r²SCAN+U predicts that monoclinic KNaVO₃ (C2/c, No. 15) has a m(V) of 0.74 Bohr magnetons.
DFT-r2SCAN gives Ba3GaAlGe2 (Imm2) a Fermi-level DOS projected onto Ba 5d orbitals (per eV per Ba atom) of 0.51, a Fermi-level DOS projected onto Ga 4s orbitals (per eV per Ga atom) of 0.031, a Fermi-level DOS projected onto Ga 4p orbitals (per eV per Ga atom) of 0.24, a Fermi-level DOS projected onto Al 3p orbitals (per eV per Al atom) of 0.21, a Fermi-level DOS projected onto Ge 4s orbitals (per eV per Ge atom) of 0.006 and a Fermi-level DOS projected onto Ge 4p orbitals (per eV per Ge atom) of 0.14.